DFT results

Calculations on S3 Se2 Te1 Ti3 [No. 146] with rVV10 yield a lowest optical phonon at the zone centre (negative if imaginary) of 94.34 cm⁻¹.
With PET-OMat-S (machine-learned potential), we obtain for In3GaSbAs3 [Amm2] a lowest optical phonon at the zone centre (negative if imaginary) of 37.67 cm⁻¹.
Calculations on Ge1 Pb1 S6 Se2 Zr2 [No. 8] (at 1.5 GPa) with r2SCAN+D3(BJ) yield a lowest optical phonon at the zone centre (negative if imaginary) of 34.78 cm⁻¹.
Calculations on 1T-VSe2 (+3% shear strain between [1-100] and [11-20]) with r2SCAN+D3(BJ) yield a lowest optical phonon at the zone centre (negative if imaginary) of 140.2 cm⁻¹.
Calculations on Pt3 S1 Se4 Te1 [No. 156] with rVV10 yield a lowest optical phonon at the zone centre (negative if imaginary) of 27.72 cm⁻¹.
With hybrid DFT (HSE06), we obtain for MgScInSi [Pmmm] a lowest optical phonon at the zone centre (negative if imaginary) of 125.0 cm⁻¹.
With hybrid DFT (HSE06), we obtain for Ba2LaO3F [P4/nmm] a lowest optical phonon at the zone centre (negative if imaginary) of -101.8 cm⁻¹.
Calculations on Mn1 O3 Si1 [No. 148] (+0.8% biaxial strain in the (0001) plane) with hybrid DFT (HSE06) yield a lowest optical phonon at the zone centre (negative if imaginary) of 171.5 cm⁻¹.
Calculations on the magnesium platinum silver germanide Mg4PtAgGe2 [No. 187] with DFT (PBEsol) yield a lowest optical phonon at the zone centre (negative if imaginary) of -40.21 cm⁻¹.
Calculations on the cadmium gallium oxide CdGa2O4 [No. 227] (on the lattice of ZnGa2O4) with DFT (PBEsol) yield a lowest optical phonon at the zone centre (negative if imaginary) of 126.6 cm⁻¹.